Computed values

When Bi5Ru2O12 (space group C2/m) is calculated with r²SCAN, the Néel temperature is 52 K, the molecular-field ordering temperature is 559 K and the θ<sub>CW</sub> is -1.1 K.
When Li2TiVO4 (space group P2/m) is calculated with r²SCAN, the Néel temperature is 262 K, the molecular-field ordering temperature is 526 K, the θ<sub>CW</sub> is -403 K, the magnon band width is 113 meV and the maximum magnon velocity is 49 km/s.
We ran r2SCAN+U on monoclinic Bi<sub>2</sub>NiPdO<sub>6</sub> (space group P2<sub>1</sub>/c) and found that its Néel temperature is 32 K, its molecular-field ordering temperature is 40 K, its θ<sub>CW</sub> is -25 K, its magnon band width is 12 meV, its maximum magnon velocity is 6.4 km/s and its lowest magnon propagation speed is 5.1 km/s.
When ScGa (space group Cmmm) is calculated with r²SCAN, the Néel temperature is 122 K, the molecular-field ordering temperature is 168 K, the θ<sub>CW</sub> is 84 K, the magnon band width is 514 meV and the maximum magnon velocity is 58 km/s.
We ran r²SCAN on GdCu3Fe4O12 (space group Im-3) and found that its Néel temperature is 591 K, its molecular-field ordering temperature is 826 K, its θ<sub>CW</sub> is -588 K and its magnon band width is 98 meV. Experiment gives it a Néel temperature of 240 K (perovskite, approximate).
We ran r2SCAN+U+rVV10 on tetragonal NaFeI<sub>4</sub> (space group I-4) and found that its Néel temperature is 9.1 K, its molecular-field ordering temperature is 18 K, its θ<sub>CW</sub> is -47 K, its magnon band width is 3.4 meV, its maximum magnon velocity is 2.9 km/s and its lowest magnon propagation speed is 0.56 km/s.